Calculations on LaMg₂ZnP₃(101̄2) (space group P6₃/mmc) (top layer half a layer of P, then Mg) with r2SCAN meta-GGA yield a surface relaxation Δz of the outer P atoms (relative to the slab center, outward positive) of -0.31 Å. With r2SCAN meta-GGA, we obtain for BaLaCuO₃(100) (space group Cmcm) (top layer BaLaCuO₃, then BaLaCuO₃) a surface relaxation Δz of the outer Ba atoms (relative to the slab center, outward positive) of 0.21 Å, a surface relaxation Δz of the outer La atoms (relative to the slab center, outward positive) of -0.23 Å and a surface relaxation Δz of the outer Cu atoms (relative to the slab center, outward positive) of -0.08 Å. Calculations on ErCuSn(213̄0) (space group P6₃/mmc) (top layer Cu (out of CuSn), then Sn (out of CuSn) and 2 Er) with r2SCAN meta-GGA yield a surface relaxation Δz of the outer Cu atoms (relative to the slab center, outward positive) of -0.35 Å. With r2SCAN meta-GGA, we obtain for LaRhSn(101̄0) (space group P6̄2m) (top layer La, then Rh) a surface relaxation Δz of the outer La atoms (relative to the slab center, outward positive) of -0.21 Å.